DFT results

Calculations on the point defect N_Te in SnPbTe2 in R3m (site 3a at 0 0 0.77) with r2SCAN+rVV10 with HSE06 band edges yield a charge-state transition level (0/−1) referenced to the VBM of 0.01 eV and a charge-state transition level (0/−1) under the CBM of 0.52 eV.

Calculations on Sn2AuS in R-3m with r2SCAN yield a spectral reflectance R(λ) at 450 nm of 69 %, a spectral reflectance R(λ) at 550 nm of 64 %, a spectral reflectance R(λ) at 633 nm of 65 % and a spectral reflectance R(λ) at 650 nm of 65 %.

With r2SCAN, we obtain for PtLa2O4 in Cmce (at 600 K) a phonon thermal conductivity (κph) of 3.6 W/(m K), a phonon thermal conductivity of the isotopically pure crystal of 3.6 W/(m K), a κ_lat (grain size 100 nm) of 3.1 W/(m K), a lattice thermal diffusivity αL of 1.4 mm²/s, an isochoric volumetric heat capacity of 2.59 MJ/(m³ K) and a heat-capacity-weighted phonon–phonon linewidth in per cent of frequency of 7.4.

Calculations on LaSn3 (110) on an As2Se3 (010) substrate with r2SCAN+rVV10 (remark: this method failed a lab check: work of separation) yield an interfacial work of separation of 0.88 J/m2.

Calculations on LiBa4OsO4(BO3)2 in I-42m with r2SCAN yield an atomic volume of 14.1 A^3/atom.

Calculations on SnPdNiY in F-43m with r2SCAN yield an optical absorption per unit volume of a small spherical particle in water between 400 and 700 nm of 24 μm²/μm³ and an optical absorption per unit volume of a small spherical particle in water between 700 and 1350 nm of 6.0 μm²/μm³.

With r2SCAN+rVV10, we obtain for BiNb in Pmma a resistivity–mean free path product along the worst axis of 29.9 ×10⁻¹⁶ Ω m².

With r2SCAN, we obtain for La3Au2In3 in P-62m an unscreened Drude plasma energy of 3.58 eV, a smallest principal value of unscreened ħω_p of 2.98 eV, a lowest plasmon excitation energy of 12.06 eV, a localised surface plasmon Q factor (−ε1/ε2) for 633 nm light of 0.45, an absorptance averaged over the solar spectrum in the opaque limit of 38 % and a VLT (10 nm film) of 30 %.